Simulation summary

Within PET-OMat-S (machine-learned potential), SrCaCo4N4 (space group I422) (remark: doubtful: the cell and its end members may not have kept one structure) is found to have an excess enthalpy over a mechanical mixture of I4/mcm SrCo2N2 and I4/mcm CaCo2N2 of 4.103 meV atom⁻¹.